r²SCAN predicts that Mg2V2O7 [P-1] has a bulk modulus under hydrostatic loading of 84.1 GPa. r²SCAN gives Sr2Ta2O7 [Cmcm] a bulk modulus under hydrostatic loading of 134 GPa. r²SCAN predicts that PbAl2O4 [Ama2, #40] has a bulk modulus under hydrostatic loading of 74.3 GPa. r²SCAN gives MnRh3S4 [P-43m, #215] a bulk modulus under hydrostatic loading of 55.8 GPa. r²SCAN+rVV10 gives Y2Te2Se [Ibam] a bulk modulus under hydrostatic loading of 53.6 GPa. r²SCAN predicts that Ca2Sc4Sb3O2 [I4/mmm] has a bulk modulus under hydrostatic loading of 73.6 GPa. r²SCAN+rVV10 gives C22H27Cl2NPb [C2] a bulk modulus under hydrostatic loading of 12.9 GPa. r²SCAN+rVV10 gives 2H-NbTe2 [P63/mmc, #194] a bulk modulus under hydrostatic loading of 24.9 GPa. r²SCAN+rVV10 predicts that Ag2Te3S [Cc, #9] has a bulk modulus under hydrostatic loading of 15.5 GPa. r²SCAN gives BiInTa2O8 [P-1, #2] a bulk modulus under hydrostatic loading of 146 GPa. r²SCAN+rVV10 gives Cs2KYAs2 [Ibam, #72] a bulk modulus under hydrostatic loading of 18.9 GPa. r²SCAN predicts that La2Hf2O5Se2 [I4/mmm, #139] has a bulk modulus under hydrostatic loading of 109 GPa. r²SCAN predicts that MgNb4O10 [P1, #1] has a bulk modulus under hydrostatic loading of 159 GPa. r²SCAN predicts that CuGa2S4 [P-42m] has a bulk modulus under hydrostatic loading of 54.3 GPa. r²SCAN+rVV10 gives ZrAs2Te [Pm, #6] a bulk modulus under hydrostatic loading of 30.0 GPa. r²SCAN predicts that ThV2O6(SeO3) [Pbcm] has a bulk modulus under hydrostatic loading of 108 GPa. r²SCAN gives Ga2Al2As2O9 [Pbam, #55] a bulk modulus under hydrostatic loading of 114 GPa. r²SCAN predicts that LaSc3Se6 [P21/m, #11] has a bulk modulus under hydrostatic loading of 65.6 GPa. r²SCAN gives Lu2Zr2O7 [C2/m, #12] a bulk modulus under hydrostatic loading of 98.3 GPa. r²SCAN predicts that CePdGa3 [Cmcm, #63] has a bulk modulus under hydrostatic loading of 90.5 GPa. r²SCAN predicts that Sc3ZrIr4 [R-3m] has a bulk modulus under hydrostatic loading of 171 GPa.